[hybrid DFT (HSE06)] trigonal Sn₃Be₃Se₄Te₂ (#156): volume of the conventional unit cell = 345.4 Å³, number of formula units Z = 1